DFT results

Formula; Space group; Functional; Volume of the conventional unit cell (10 atoms) [Å³]; Volume per atom [Å³]
TaV₂Si₂; P4/mbm, tetragonal; MACE-MPA-0 (machine-learned potential); 139.4; 13.94